crystal	symmetry	theory	unit-cell volume [Å³]	number of atoms in the cell
intermetallic FeRhAl$_2$	Fm$\bar{3}$m	DFT (PBEsol)	199.2	16